crystal & space group & theory & result \\
\hline
AuCrS2 & R-3m & DFT-r2SCAN & centroid of the Au-projected phonon DOS 73 cm-1; centroid of the Cr-projected phonon DOS 246 cm-1; centroid of the S-projected phonon DOS 304 cm-1 \\
tetragonal YPd2O4 & I41/a, tetragonal & DFT-r2SCAN & mean vibrational frequency 347 cm-1; ΘD from the first moment of the phonon DOS 666 K; largest gap in the vibrational density of states (VDOS) 36 cm-1; E_ZPE 64.6 meV per atom; constant-volume specific heat capacity at 298 K 0.369 kJ/(kg K) \\
Ag2SiTe3 & Cc & r²SCAN+rVV10 & centroid of the Ag-projected phonon DOS 78 cm-1; centroid of the Si-projected phonon DOS 302 cm-1; centroid of the Te-projected phonon DOS 108 cm-1 \\
orthorhombic ordered Ba0.75Sr0.25S & Cmmm, orthorhombic & r²SCAN+rVV10 & centroid of the Ba-projected phonon DOS 92 cm-1; centroid of the Sr-projected phonon DOS 109 cm-1; centroid of the S-projected phonon DOS 182 cm-1 \\
scheelite yttrium lithium fluoride & - & DFT-r2SCAN & centroid of the Li-projected phonon DOS 403 cm-1; centroid of the Y-projected phonon DOS 201 cm-1; centroid of the F-projected phonon DOS 287 cm-1 \\
monoclinic Al2V2O7 & C2/c, monoclinic & r²SCAN+U & centroid of the Al-projected phonon DOS 430 cm-1; centroid of the V-projected phonon DOS 345 cm-1; centroid of the O-projected phonon DOS 464 cm-1 \\
tetragonal MgCoGaO4 & P4122, tetragonal & r²SCAN+U & centroid of the Mg-projected phonon DOS 374 cm-1; centroid of the Co-projected phonon DOS 350 cm-1; centroid of the Ga-projected phonon DOS 250 cm-1; centroid of the O-projected phonon DOS 517 cm-1 \\
rhombohedral Ca3Ni3PdO8 & R-3m, rhombohedral & r²SCAN+U & centroid of the Ca-projected phonon DOS 251 cm-1; centroid of the Ni-projected phonon DOS 206 cm-1; centroid of the Pd-projected phonon DOS 262 cm-1; centroid of the O-projected phonon DOS 426 cm-1 \\
Ca2GaGeN & P21/m & DFT-r2SCAN & centroid of the Ca-projected phonon DOS 182 cm-1; centroid of the Ga-projected phonon DOS 185 cm-1; centroid of the Ge-projected phonon DOS 150 cm-1; centroid of the N-projected phonon DOS 393 cm-1 \\
monoclinic C2H6N4O & P21/c, monoclinic & r²SCAN+rVV10 & centroid of the C-projected phonon DOS 918 cm-1; centroid of the H-projected phonon DOS 1728 cm-1; centroid of the O-projected phonon DOS 474 cm-1; centroid of the N-projected phonon DOS 619 cm-1 \\
triclinic Cd2FeGeO4 & P1, triclinic & r²SCAN+U & centroid of the Cd-projected phonon DOS 99 cm-1; centroid of the Fe-projected phonon DOS 174 cm-1; centroid of the Ge-projected phonon DOS 282 cm-1; centroid of the O-projected phonon DOS 397 cm-1 \\
tetragonal Ba2HfO2S2 & I4/mmm, tetragonal & DFT-r2SCAN & centroid of the Ba-projected phonon DOS 104 cm-1; centroid of the Hf-projected phonon DOS 131 cm-1; centroid of the O-projected phonon DOS 335 cm-1; centroid of the S-projected phonon DOS 235 cm-1 \\
orthorhombic Ta3B4 & Immm, orthorhombic & DFT-r2SCAN & centroid of the Ta-projected phonon DOS 170 cm-1; centroid of the B-projected phonon DOS 600 cm-1 \\
tetragonal Ba4Nb3O10 & I4/mmm, tetragonal & DFT-r2SCAN & centroid of the Ba-projected phonon DOS 105 cm-1; centroid of the Nb-projected phonon DOS 241 cm-1; centroid of the O-projected phonon DOS 379 cm-1 \\
triclinic BaGa2SiSe6 & P1, triclinic & r²SCAN+rVV10 & centroid of the Ba-projected phonon DOS 55 cm-1; centroid of the Ga-projected phonon DOS 181 cm-1; centroid of the Si-projected phonon DOS 374 cm-1; centroid of the Se-projected phonon DOS 145 cm-1 \\
Sr4Mn3O10 & Cmce & r²SCAN+U & centroid of the Sr-projected phonon DOS 130 cm-1; centroid of the Mn-projected phonon DOS 349 cm-1; centroid of the O-projected phonon DOS 415 cm-1 \\
ZnTi(SO4)3 & R3c & DFT-r2SCAN & centroid of the Zn-projected phonon DOS 161 cm-1; centroid of the Ti-projected phonon DOS 325 cm-1; centroid of the S-projected phonon DOS 686 cm-1; centroid of the O-projected phonon DOS 509 cm-1 \\
tetragonal Mg14ZnCoO16 & P4/mmm, tetragonal & r²SCAN+U & centroid of the Mg-projected phonon DOS 348 cm-1; centroid of the Zn-projected phonon DOS 186 cm-1; centroid of the Co-projected phonon DOS 225 cm-1; centroid of the O-projected phonon DOS 442 cm-1 \\
Ca2LuNbO6 & P21/c & DFT-r2SCAN & centroid of the Ca-projected phonon DOS 206 cm-1; centroid of the Lu-projected phonon DOS 139 cm-1; centroid of the Nb-projected phonon DOS 251 cm-1; centroid of the O-projected phonon DOS 403 cm-1 \\
cubic Ta4Ni2C & Fd-3m, cubic & DFT-r2SCAN & centroid of the Ta-projected phonon DOS 139 cm-1; centroid of the Ni-projected phonon DOS 191 cm-1; centroid of the C-projected phonon DOS 658 cm-1 \\
defect stannite zinc gallium selenide & I-42m, tetragonal & DFT-r2SCAN & centroid of the Zn-projected phonon DOS 146 cm-1; centroid of the Ga-projected phonon DOS 176 cm-1; centroid of the Se-projected phonon DOS 155 cm-1 \\
tetragonal CaFe2Si2 & I4/mmm, tetragonal & DFT-r2SCAN & centroid of the Ca-projected phonon DOS 201 cm-1; centroid of the Fe-projected phonon DOS 202 cm-1; centroid of the Si-projected phonon DOS 300 cm-1 \\
apatite-type Sr10(PO4)6S & - & DFT-r2SCAN & centroid of the Sr-projected phonon DOS 135 cm-1; centroid of the P-projected phonon DOS 640 cm-1; centroid of the O-projected phonon DOS 481 cm-1; centroid of the S-projected phonon DOS 208 cm-1 \\
monoclinic La2OSe2 & P21/c, monoclinic & DFT-r2SCAN & centroid of the La-projected phonon DOS 118 cm-1; centroid of the O-projected phonon DOS 318 cm-1; centroid of the Se-projected phonon DOS 128 cm-1 \\